Simulation summary

When a neutral iridium-on-nickel antisite defect (IrNi) (site 6 of 7) in IrNi14Ga (Amm2, orthorhombic) (48-atom supercell) is calculated with DFT-r2SCAN, the density of states within about 0.4 eV of the Fermi level is 1.091 states/eV per atom, the spin polarisation near the Fermi level is -60.79 %, the net spin moment of the cell is 29.23 μB and the largest spin moment on one atom is 0.808 μB.

When silicon substituting for gallium (SiGa) in GaTeCl (Pnnm, orthorhombic) is calculated with r2SCAN+rVV10 with HSE06 band edges, the unpaired electrons (charge +1) is 0.00, the unpaired electrons (charge 0) is 1 and the unpaired electrons (charge -1) is 0.00.

We ran r2SCAN+rVV10 with HSE06 band edges on As vacancy in CaAs (P-62m) (site 4h at 1/3 2/3 0.22) and found that its transition level above valence band (+1/0) is 0.32 eV and its transition level below conduction band (+1/0) is 0.07 eV.

When PbAc2S4 (I-42d, tetragonal) is calculated with r2SCAN + SOC, the valence spin splitting is 26 meV and the conduction spin splitting is 18 meV.

We ran DFT-r2SCAN on TiRuNi3Al3 (Amm2) (+0.8% uniaxial strain along [100]) and found that its volume is 12.6 Å³/atom.

We ran PET-OMat-S (machine-learned potential) on a neutral missing antimony atom (VSb) in PtSbS (P213, cubic) (24-atom supercell, elemental reference states) and found that its formation energy is 1.57 eV.

When GePN3 (P21, monoclinic) is calculated with DFT-r2SCAN, the elastic constant (C44) is 64.9 GPa, the elastic constant (C55) is 70.9 GPa, the elastic constant (C66) is 130 GPa, the elastic constant (C15) is 7.6 GPa, the elastic constant (C25) is -4.2 GPa and the elastic constant (C35) is -4.8 GPa.

We ran r2SCAN+rVV10 on Cs2N2Br (C2/m, monoclinic) and found that its electron density of states mass is 4.6 m_e, its effective density of conduction states at 300 K is 2.5e+20 per cm³, its distance to the next conduction band of its spin is 0.12 eV, its hole mass is 2.0 m_e, its hole density of states mass is 4.3 m_e and its effective density of valence states at 300 K is 2.2e+20 per cm³.

When Ba5Cr3O13 (P21, monoclinic) is calculated with r2SCAN+U, the elastic constant (C46) is 0.2 GPa.

We ran r2SCAN+rVV10 on a film of tetragonal CuAlSe2(110) on cubic SiGe(110) and found that its work of separation is 1.74 J/m² and its shortest distance across is 2.31 Å.

When B19 VPt(001) (Pmma, orthorhombic) (top layer Pt, then V) is calculated with DFT-r2SCAN, the moment within spheres of topmost atoms (V) is 1.75 μB.

When Y2MgPt4Al3 (P-4m2) is calculated with DFT-r2SCAN, the bulk modulus is 131 GPa.

We ran r2SCAN+rVV10 on Fe5CoPt4 (Pmmm, orthorhombic) and found that its density of states within about 0.4 eV of the Fermi level is 0.671 states/eV per atom, its spin polarisation near the Fermi level is -63.86 % and its largest spin moment on one atom is 3.321 μB.

When LaHfN2 (R-3m, rhombohedral) is calculated with DFT-r2SCAN, the electrons per atom (filled shells, La 5d) is 1.7, the band centre from the Fermi level (filled shells, La 5d) is -2.91 eV, the electrons per atom (filled shells, La 4f) is 0.2, the band centre from the Fermi level (filled shells, La 4f) is -2.57 eV, the electrons per atom (filled shells, Hf 5d) is 2.0 and the band centre from the Fermi level (filled shells, Hf 5d) is -4.01 eV.

When Ag3AuTe2 (R32) is calculated with DFT-r2SCAN, the lowest optical phonon at the zone centre (negative if imaginary) is 14.83 cm⁻¹.

We ran DFT-r2SCAN on MgSO3 (Pnma, orthorhombic) and found that its energy above hull is 124 meV/atom, its cohesive energy is 4.61 eV/atom and its density is 2.72 g/cm³.

We ran GFN1-xTB (tight binding) on alpha-Ti (P63/mmc, hexagonal) ([11-20], [1-100] shear strain component = +3%) and found that its lowest optical phonon at the zone centre (negative if imaginary) is 151.2 cm⁻¹.

We ran DFT-r2SCAN on Ti2PdIn (P4/mmm, tetragonal) and found that its quadrupole coupling size (Pd) is 97.4 MHz, its highest NQR line (Pd) is 29.2 MHz, its field gradient Vzz (In) is -9.29 ×10²¹ V/m², its field gradient's asymmetry (In) is 0.00, its quadrupole coupling size (In) is 173 MHz and its highest NQR line (In) is 28.9 MHz.

When CoFeP4O12 (C2/c, monoclinic) is calculated with r2SCAN+U, the shear modulus is 31.5 GPa, the Young's modulus is 81.6 GPa, the Poisson ratio is 0.30, the density is 3.30 g/cm³, the hydrostatic bulk modulus is 63.6 GPa and the universal anisotropy index is 0.35.

We ran DFT-r2SCAN on La5NiPb3 (P63/mcm) and found that its field gradient Vzz (Pb) is 29.2 ×10²¹ V/m² and its field gradient's asymmetry (Pb) is 0.34.

When melt-quenched amorphous GeTeSe (atomic ratio Ge:Te:Se = 15:46:39) is calculated with r2SCAN+rVV10 (remark: a learned potential made the glass), the harmonic heat capacity (500 K) is 0.245 J/(g K) and the harmonic heat capacity (600 K) is 0.246 J/(g K).

We ran DFT-r2SCAN on TiB (Pnma) (remark: without LO-TO splitting) and found that its highest zone-center phonon is 773 cm-1.

When Tl2B12H12 (Fm-3) is calculated with DFT-r2SCAN, the mean phonon frequency (Tl) is 36 cm-1, the mean phonon frequency (B) is 716 cm-1 and the mean phonon frequency (H) is 1360 cm-1.

When Sn2TaNbS4 (P-6m2, hexagonal) is calculated with DFT-r2SCAN, the formation energy is -0.96 eV/atom.

When magnesium substituting for niobium (MgNb) in A15 Nb3Si (sublattice concentration 1/24) is calculated with DFT-HSE06, the density of states within about 0.4 eV of the Fermi level is 0.686 states/eV per atom.

When CaGeIrO6 (P-31c) is calculated with DFT-r2SCAN, the bulk modulus is 119 GPa.

We ran r2SCAN+rVV10 on melt-quenched amorphous SiCN:H (23 at.% Si, 20 at.% C, 31 at.% N and 26 at.% H, 2.621 g/cm3) (remark: a learned potential made the glass) and found that its Young's modulus is 204.266 GPa, its mean coordination is 3.456, its mean bond length is 1.699 Å, its formation energy is -0.490 eV/atom and its pressure is 3.706 GPa.

When WCoB (Pnma) is calculated with DFT-r2SCAN, the interband ε2 (0.5 eV) is 56, the interband ε2 (0.75 eV) is 49, the interband ε2 (1 eV) is 49, the interband ε2 (1.25 eV) is 45, the interband ε2 (1.5 eV) is 44 and the interband ε2 (2 eV) is 32.

We ran r2SCAN+rVV10 with HSE06 band edges on the anatase-structured TiO2(001)/Pb(001) interface and found that its electron barrier is 0.0429 eV.

When a native oxygen interstitial (O_i) in Ba2(BO3)Br (P-3m1, trigonal) is calculated with r2SCAN with HSE06 band edges (remark: further charges may be stable), the unpaired electrons (charge 0) is 0.00, the unpaired electrons (charge -1) is 1 and the unpaired electrons (charge -2) is 0.00.

When NaTl2 (I4/mmm, tetragonal) is calculated with DFT-r2SCAN, the interband ε2 (0.5 eV) is 23, the interband ε2 (0.75 eV) is 23, the interband ε2 (1 eV) is 46, the interband ε2 (1.25 eV) is 22, the interband ε2 (1.5 eV) is 19 and the interband ε2 (2 eV) is 28.

We ran DFT-r2SCAN on tin substituting for silicon (SnSi) in α-quartz SiO2 and found that its transition level above valence band (0/-1) is 5.22 eV.